{"compound": "Ag2P2O7", "space_group": "C2/m", "method": "r2SCAN", "magnetic moment per atom [Bohr magnetons per atom]": 0.00}
{"compound": "NpO8S2", "space_group": "#12", "method": "HSE06", "calculated E_g [eV]": 3.35}
{"compound": "trimanganese silicide", "space_group": "#225", "system": "uniaxially strained by -3.6% along [001], zero transverse strain", "method": "PBEsol", "lowest q = 0 optical phonon frequency ν_opt (minus sign if imaginary) [cm^-1]": 235.5}
{"compound": "In3Mg2Sn2", "space_group": "#2", "method": "r2SCAN", "stiffness coefficient c45 [GPa]": -0.1, "stiffness coefficient c46 [GPa]": 0.1, "stiffness coefficient c56 [GPa]": 1.0}
{"compound": "Ag3Sn", "system": "(100)-oriented film, ~9 Å thick ({11-20} of the parent hexagonal lattice), outermost Ag replaced by Au", "method": "PBEsol", "calculated E_g [eV]": 0.00}
{"compound": "CaGa4Ir4La", "space_group": "#123", "method": "r2SCAN", "bare intraband plasma frequency ħω_p [eV]": 3.61, "minimum unscreened plasma energy over polarizations [eV]": 3.05, "lowest bulk plasmon energy [eV]": 14.05, "solar absorptance of an opaque sample [%]": 46, "fraction of daylight transmitted by a 10-nm-thick film [%]": 26, "spectral width of the hyperbolic regime [eV]": 0.00}
{"compound": "Al2CrIr2MgTi2", "space_group": "#115", "method": "r2SCAN + SOC", "Al orbital magnetic moment (spin quantization axis along b) [μ_B]": 0.003, "orbital contribution to the Al magnetic moment with spins oriented along the c axis [μ_B]": 0.002}
{"compound": "Ca4IrLa4Ru", "space_group": "#139", "method": "r2SCAN", "V/N [A^3/atom]": 36.6}
{"compound": "Hf4O", "space_group": "#15", "system": "tantalum-on-hafnium substitution (14-fold site), 1-in-24 replacement", "method": "optB88-vdW", "near-Fermi-level density of states (DOS, window half-width ≈ 0.4 eV) [states/eV per atom]": 0.617}
{"compound": "BaGe7P12", "space_group": "#148", "system": "at 600 kelvin", "method": "r2SCAN", "lattice contribution to the thermal conductivity parallel to a [W/m-K]": 1.9, "κ_lat (b axis) [W/m-K]": 1.9, "κ_L along c [W/m-K]": 1.6}
{"compound": "Nb2ZnZr3", "space_group": "#99", "system": "spin-orbit: if heavy", "method": "r2SCAN with the coupling to phonons", "Sommerfeld coefficient γ (r2SCAN, SOC-corrected where applicable) [mJ/(mol K²)]": 26.08}
{"compound": "InPtTi", "space_group": "#194", "method": "r2SCAN", "near-Fermi-level density of states (DOS, window half-width ≈ 0.2 eV) [states/eV per atom]": 0.629, "direction-averaged Drude plasma frequency [eV]": 5.076, "in-plane Drude plasma frequency [eV]": 3.441, "ω_p ∥ c [eV]": 7.323, "orientationally averaged ρλ figure of merit [10⁻¹⁶ Ω m²]": 10.52, "product of resistivity and electron mean free path in the ab plane [10⁻¹⁶ Ω m²]": 21.30}
{"compound": "Ga5InP2Sb4", "space_group": "#156", "system": "P = 4 GPa", "method": "SCAN0", "remark": "doubtful", "calculated E_g [eV]": 0.47}
{"compound": "hexagonal La2O3", "space_group": "P-3m1", "system": "Sr on La's site next to Sr on La's site", "method": "HSE06", "remark": "the host may rearrange around Sr_La–Sr_La(+1); a lower state of Sr_La–Sr_La(+1) may be missing; shallow levels aren't counted", "highest stable charge state [e]": 1}
{"compound": "AlNaSe2", "space_group": "#140", "method": "r2SCAN+D3(BJ)-ATM", "calculated E_g [eV]": 3.08}
{"compound": "AgInSe4Si", "space_group": "#82", "system": "bands: hse06, direction: fastest, kelvin: 300, field: 100, length: 50", "method": "ensemble Monte Carlo (on r2SCAN's valleys corrected by HSE06)", "peak drift velocity v_p of electrons [10⁷ cm/s]": 1.35, "electric field to reach 90% of the maximum electron drift velocity [kV/cm]": 25, "electron peak-velocity field [kV/cm]": 35, "relative decrease in electron velocity between the peak-velocity field and twice that field [%]": 20, "electron drift velocity at 100 kV/cm [10⁷ cm/s]": 0.95, "average electron energy at 100 kV/cm [eV]": 0.431}
{"compound": "O24P6SbV3", "space_group": "#1", "method": "r2SCAN", "average Bader volume per V atom [Å3]": 6.5, "average Bader volume per Sb atom [Å3]": 8.5, "average Bader volume per P atom [Å3]": 2.8, "average Bader volume per O atom [Å3]": 15.6}
{"compound": "Be4CoCu3", "space_group": "#229", "method": "r2SCAN", "V/N [A^3/atom]": 9.3}
{"compound": "F6FeLiRb2", "space_group": "#225", "method": "r2SCAN+U", "mean Rb on-site force constant [N/m]": 61, "mean Li on-site force constant [N/m]": 26, "mean Fe on-site force constant [N/m]": 327, "mean F on-site force constant [N/m]": 92}
{"compound": "Ti2W5", "space_group": "R-3m", "method": "r2SCAN", "lowest q = 0 optical phonon frequency ν_opt (minus sign if imaginary) [cm^-1]": 128.8}
{"compound": "Cs2La2TeSe3", "space_group": "P3m1", "system": "+1% biaxial strain in the (11-20) plane", "method": "HSE06", "calculated E_g [eV]": 2.33}
{"compound": "LaCo2Ga2B", "space_group": "P4/mmm", "method": "r2SCAN + SOC", "orbital contribution to the Co magnetic moment with spins oriented along the c axis [μ_B]": 0.028, "Co orbital moment for magnetization along the a axis [μ_B]": 0.036, "B orbital moment for magnetization along the a axis [μ_B]": 0.000}
{"compound": "CsPbSb", "space_group": "#160", "method": "LDA", "lowest q = 0 optical phonon frequency ν_opt (minus sign if imaginary) [cm^-1]": 55.23}
{"compound": "film of tantalum(100) (Im-3m) on hafnium nitride (100) (Fm-3m)", "method": "r2SCAN+rVV10", "separation work [J m⁻²]": 5.00, "minimum interfacial distance [angstrom]": 2.21, "ΔΦ (Ta relative to HfN) [eV]": 2.08}
{"compound": "O6PdV2", "space_group": "#15", "method": "r2SCAN", "average Bader volume per Pd atom [Å3]": 15.2, "average Bader volume per V atom [Å3]": 7.6, "average Bader volume per O atom [Å3]": 15.5}
{"compound": "chalcopyrite N2NaP", "space_group": "#122", "method": "r2SCAN+rVV10", "formation energy per atom [eV per atom]": -0.86}
{"compound": "Li2Na3NpO6", "space_group": "#12", "method": "r2SCAN", "first-neighbor distance r(Np–O) [angstrom]": 2.00, "first-neighbor distance r(Li–O) [angstrom]": 2.18, "first-neighbor distance r(Na–O) [angstrom]": 2.33}
{"compound": "GaMn", "space_group": "#166", "method": "r2SCAN", "average Bader volume per Mn atom [Å3]": 12.8, "average Bader volume per Ga atom [Å3]": 16.3}
{"compound": "cadmium diarsenide", "space_group": "#92", "system": "at 300 kelvin", "method": "r2SCAN+rVV10", "lattice contribution to the thermal conductivity parallel to a [W/m-K]": 4.1, "κ_lat (b axis) [W/m-K]": 4.1, "κ_L along c [W/m-K]": 3.7}
{"compound": "double perovskite Ca2FeO6Os", "system": "(0 1 0) slab, half a layer of O termination above half a layer of O, Ca, O, FeOs, O, Ca, 2 O, 2 O and Ca", "method": "r2SCAN+U", "filled surface-state position with respect to the VB maximum [eV]": 0.11, "bulk CBM minus lowest unoccupied surface-state energy [eV]": 0.32, "isotropic part of the surface stress tensor (positive for tension) [N/m]": 0.2}
{"compound": "Ge2Pd6Pt", "space_group": "#166", "method": "r2SCAN", "Bader partial charge averaged over Pd sites [e]": -0.11, "Bader partial charge averaged over Pt sites [e]": -0.39, "Bader partial charge averaged over Ge sites [e]": 0.53}
{"compound": "Co6Ru", "space_group": "#148", "system": "(10-11) slab, film thickness 8.3 Å", "method": "r2SCAN", "average nearest-neighbor distance [angstrom]": 2.396, "geometric slab thickness excluding atomic radii [angstrom]": 7.403, "min. internuclear distance [angstrom]": 2.316}